DFT results

Q: What does hybrid DFT (HSE06) give for KNaTeBr4Cl2 (space group C2)?
A: The unit cell volume is 647.4 Å³ and the number of atoms in the cell is 18.

Task: estimate the HSE12s result for SnVZr (space group P4/nmm).
Answer: unit cell volume (Z = 2) 115.6 Å³ and volume per atom 19.26 Å³

Task: estimate the DFT (r2SCAN) result for Cu2Al2SeS3 (space group C2).
Answer: unit cell volume 305.9 Å³ and number of atoms in the cell 16

Task: estimate the PET-MAD-S 1.6 (machine-learned potential) result for Pd$_6$ScSi$_2$ (space group P$\bar{6}$2m).
Answer: unit cell volume 134.5 Å³, number of formula units Z 1 and volume per atom 14.94 Å³

Task: estimate the DFT (r2SCAN) result for O$_2$RbSb (space group C2/c).
Answer: volume of the unit cell 337.6 Å³ and number of formula units Z 4

Task: estimate the DFT (PBEsol) result for ordered Cd$_{0.5}$Zn$_{0.5}$S$_{0.5}$Se$_{0.5}$ (space group P3m1).
Answer: unit cell volume (4 atoms) 93.95 Å³

Task: estimate the DFT (PBEsol) result for CdS (space group P3$_1$21) (remark: doubtful).
Answer: unit cell volume 131.8 Å³, number of atoms in the cell 6 and volume per atom 21.97 Å³

Task: estimate the DFT (PBE) result for zinc-blende CdTe (space group F$\bar{4}$3m).
Answer: volume of the conventional unit cell (8 atoms) 289.9 Å³

Task: estimate the r²SCAN+U result for NpO$_6$Sr$_2$U (space group P2$_1$/c).
Answer: conventional cell volume (Z = 2) 320.0 Å³

Task: estimate the PET-OMat-S (machine-learned potential) result for AlHf$_2$N$_5$TiW (space group Imm2).
Answer: unit cell volume (20 atoms) 207.6 Å³

Q: What does DFT (r2SCAN) give for CMo$_2$N$_3$Nb$_2$ (space group P3m1)?
A: The volume of the conventional unit cell (Z = 1) is 85.04 Å³ and the volume per atom is 10.63 Å³.

Q: What does r²SCAN+rVV10 give for B$_2$BeIr$_2$ (space group I4/mmm)?
A: The unit cell volume is 108.2 Å³ and the number of atoms in the cell is 10.

Q: What does DFT (r2SCAN) give for Ti(CO3)2 (space group P21/c)?
A: The unit-cell volume is 203.2 Å³ and the number of formula units Z is 2.

Task: estimate the DFT (r2SCAN) result for AlAs (space group Pa$\bar{3}$).
Answer: volume of the unit cell 338.6 Å³ and number of atoms in the cell 16

Q: What does r²SCAN+rVV10 give for AsNi$_2$Se (space group P$\bar{6}$m2)?
A: The unit cell volume (4 atoms) is 58.08 Å³.

Q: What does DFT (PBEsol) give for HgSe$_{24}$Sn$_{12}$ (space group R$\bar{3}$)?
A: The volume of the conventional unit cell (hexagonal axes, 111 atoms) is 2960 Å³.

Task: estimate the r²SCAN+rVV10 result for AsISrYb (space group R3m).
Answer: volume of the conventional unit cell (hexagonal axes, Z = 3) 380.3 Å³

Task: estimate the r²SCAN+rVV10 result for O$_3$Pb$_2$Rb$_2$ (space group I2$_1$3).
Answer: cell volume (Z = 4) 648.8 Å³

Task: estimate the DFT (r2SCAN) result for MnRh$_3$ (space group Pm$\bar{3}$m).
Answer: conventional cell volume (4 atoms) 54.96 Å³

Task: estimate the DFT (r2SCAN) result for CNbZr (space group Pnma).
Answer: unit cell volume 187.2 Å³ and number of atoms in the cell 12

Q: What does rev-vdW-DF2 give for MoPt$_2$S$_3$Se$_2$Te (space group P1)?
A: The cell volume V (9 atoms) is 194.6 Å³ and the volume per atom is 21.62 Å³.

Task: estimate the HSE06+D3 result for HSeTeY (space group Pm).
Answer: volume of the conventional unit cell (Z = 2) 220.9 Å³

Task: estimate the DFT (r2SCAN) result for SbSe$_3$Sn$_2$Te (space group C2).
Answer: cell volume (28 atoms) 841.0 Å³

Task: estimate the r²SCAN+rVV10 result for GeV2O7 (space group R-3c).
Answer: cell volume V (hexagonal axes) 893.4 Å³ and number of formula units Z 6